{"compound": "MnIr₂", "space_group": "Pnma", "method": "DFT-r2SCAN", "unit-cell volume [Å³]": 166.0, "number of formula units Z": 4}
{"compound": "SrPd3Ag9", "space_group": "C2/m", "method": "DFT-r2SCAN", "unit-cell volume [Å³]": 483.1, "number of atoms in the cell": 26, "volume per atom [Å³]": 18.58}
{"compound": "Co₃NiCu₃", "space_group": "Imm2", "method": "DFT-PBEsol", "unit-cell volume (14 atoms) [Å³]": 150.9, "volume per atom [Å³]": 10.78}
{"compound": "Cs₃RhF₆", "space_group": "R3̄", "method": "PET-MAD-S 1.6 (machine-learned potential)", "unit-cell volume (hexagonal axes, 30 atoms) [Å³]": 637.5}
{"compound": "Mg₃CdS₄", "space_group": "P6₃mc", "method": "DFT-HSE06", "unit-cell volume [Å³]": 373.8, "number of formula units Z": 2}
{"compound": "LaIrH₆", "space_group": "R3̄m", "method": "MACE-MPA-0 (machine-learned potential)", "unit-cell volume (hexagonal axes) [Å³]": 228.9, "number of atoms in the cell": 24}
{"compound": "ordered Mg₀.₇₅Hg₀.₂₅Te₀.₅Se₀.₅", "space_group": "Cmm2", "method": "DFT-HSE06", "unit-cell volume [Å³]": 486.1, "number of atoms in the cell": 16}
{"compound": "HgZn₂Cl₆", "space_group": "C2/c", "method": "r2SCAN+rVV10", "unit-cell volume (36 atoms) [Å³]": 896.8}
{"compound": "ordered AuIn₀.₅Ga₀.₅O₂", "space_group": "Pmma", "method": "DFT-r2SCAN", "unit-cell volume (16 atoms) [Å³]": 213.6}
{"compound": "ZrTeFI", "space_group": "R3m", "method": "r2SCAN+D3(BJ)", "unit-cell volume (hexagonal axes, 12 atoms) [Å³]": 302.6}
{"compound": "rhombohedral double perovskite Ba₂BiTaO₆", "method": "MACE-MPA-0 (machine-learned potential)", "unit-cell volume (hexagonal axes, Z = 3) [Å³]": 489.8, "volume per atom [Å³]": 16.33}
{"compound": "K₉Sb₃H₅Br", "space_group": "P1", "method": "r2SCAN+rVV10", "unit-cell volume (18 atoms) [Å³]": 523.4}
{"compound": "C14 TiCr₂", "space_group": "P6₃/mmc", "method": "optB88-vdW", "unit-cell volume (Z = 4) [Å³]": 159.8}
{"compound": "Se", "space_group": "Pm-3m", "method": "DFT-PBE", "unit-cell volume (1 atom) [Å³]": 23.52}
{"compound": "LiMgPdSn", "space_group": "F4̄3m", "method": "DFT-PBE", "unit-cell volume (Z = 4) [Å³]": 276.7, "volume per atom [Å³]": 17.29}
{"compound": "Y2Si3", "space_group": "Imm2", "method": "DFT-PBEsol", "unit-cell volume (Z = 2) [Å³]": 207.1, "volume per atom [Å³]": 20.71}
{"compound": "Ba2HF3", "space_group": "Pn-3m", "method": "DFT-r2SCAN", "unit-cell volume (12 atoms) [Å³]": 239.5}
{"compound": "La₆N₃SeS₂", "space_group": "C2/m", "method": "DFT-r2SCAN", "unit-cell volume (Z = 2) [Å³]": 534.5}
{"compound": "Zr₂NiSi₃", "space_group": "Fmmm", "method": "DFT-r2SCAN", "unit-cell volume (Z = 8) [Å³]": 759.6, "volume per atom [Å³]": 15.82}
{"compound": "Rb2TeBr3Cl3", "space_group": "Cm", "method": "SevenNet-l3i5 (machine-learned potential)", "unit-cell volume [Å³]": 647.3, "number of formula units Z": 2, "volume per atom [Å³]": 35.96}
{"compound": "CuAl₃O₅", "space_group": "P1̄", "method": "DFT-r2SCAN", "unit-cell volume (Z = 8) [Å³]": 673.2, "volume per atom [Å³]": 9.350}
{"compound": "Sc₂CoIr₅B₂", "space_group": "P4/mbm", "method": "DFT-r2SCAN", "unit-cell volume [Å³]": 264.0, "number of formula units Z": 2}
{"compound": "Mg₃CdO₄", "space_group": "R3̄m", "method": "MACE-MPA-0 (machine-learned potential)", "unit-cell volume (hexagonal axes) [Å³]": 509.4, "number of formula units Z": 6}
{"compound": "CaAgBiS₃", "space_group": "P2₁/m", "method": "DFT-r2SCAN", "unit-cell volume [Å³]": 281.6, "number of atoms in the cell": 12, "volume per atom [Å³]": 23.47}
{"compound": "WPI", "space_group": "P6̄m2", "method": "PBE+D3(BJ)", "unit-cell volume [Å³]": 117.2, "number of atoms in the cell": 6}
{"compound": "Bi₂Ge₂Te₅", "space_group": "P3̄m1", "method": "r2SCAN+D4", "unit-cell volume [Å³]": 292.9, "number of formula units Z": 1}
{"compound": "MgSiPSb", "space_group": "Cc", "method": "rMS-RPBEl", "unit-cell volume (16 atoms) [Å³]": 409.1, "volume per atom [Å³]": 25.57}
{"compound": "Ti₄CoPd", "space_group": "P4/mmm", "method": "MACE-MPA-0 (machine-learned potential)", "remark": "doubtful: it relaxed to a cell whose proportions differ from the given one's by over 8%", "unit-cell volume [Å³]": 91.47, "number of formula units Z": 1}
{"compound": "AgCuBi", "space_group": "I4mm", "method": "optB86b-vdW", "unit-cell volume [Å³]": 119.1, "number of formula units Z": 2}
{"compound": "RbEuCl₃", "space_group": "Pm3̄m", "method": "r2SCAN+rVV10", "unit-cell volume [Å³]": 172.0, "number of formula units Z": 1, "volume per atom [Å³]": 34.41}
{"compound": "Nb4As3P", "space_group": "C2", "method": "DFT-PBEsol", "unit-cell volume [Å³]": 267.6, "number of atoms in the cell": 16, "volume per atom [Å³]": 16.73}
{"compound": "TiNb₂MoS₈", "space_group": "Imm2", "method": "rev-vdW-DF2", "unit-cell volume [Å³]": 451.9, "number of formula units Z": 2}